DFT results

With r2SCAN, we obtain for Ba2Mg4Sn3Bi (P-4m2) a cell volume per atom of 30.0 Å³/atom. Calculations on Pb2AuI7(100) (P-1) (4.3 Å slab) with HSE06 yield a computed band gap of 1.63 eV. Calculations on Bi4Al2S9 (P-3c1) with Boltzmann equation in r²SCAN+rVV10 yield a ratio of coherence conductivity κ_c to total lattice thermal conductivity κ_L at 300 K (BTE with the r2SCAN functional) of 33.34 %, a max-to-min anisotropy ratio of the phonon thermal conductivity at 300 K from r²SCAN BTE calculations of 1.29, a minimum principal component of κ_ph(300 K) from the BTE at the r²SCAN level of 1.11 W/(m K), a mean phonon Γ/ω at 300 K (r2SCAN BTE) of 4.23 % and an average lattice thermal conductivity at 300 K from the Boltzmann transport equation with r2SCAN of 1.22 W/(m K). With r²SCAN+U, we obtain for NaV2O4 (C2/c) (remark: the magnetic order is undecided) a highest magnetic moment on any atom of 1.17 μB, a magnetization of 0.42 T and an energetic preference for ferromagnetism over the lowest-lying alternative ordering of 0.0 meV per magnetic atom. With PBEsol, we obtain for InBPAs (Pmm2) a formation energy of 0.13 eV/atom. With HSE06, we obtain for N_O in dolomite-type MgSn(BO3)2 a transition level ε(3+/2+) measured from the VBM of 0.41 eV, a transition level ε(3+/2+) measured down from the CBM of 5.44 eV, a transition level ε(2+/1+) measured from the VBM of 1.03 eV, a transition level ε(2+/1+) measured down from the CBM of 4.82 eV, a transition level ε(1+/0) measured from the VBM of 1.67 eV and a transition level ε(1+/0) measured down from the CBM of 4.17 eV. With r2SCAN, we obtain for LiMg2Pt5 (I4/mmm) a perceptual lightness L* of 80, a CIE a* of -1, a CIE 1976 b* coordinate of 0.00 and a chroma in the CIE L*a*b* colour space of 1. With r2SCAN, we obtain for HfPSe (Immm) an average net Bader charge per Hf atom of 1.91 e, an average net Bader charge per P atom of -0.93 e and an average net Bader charge per Se atom of -0.98 e.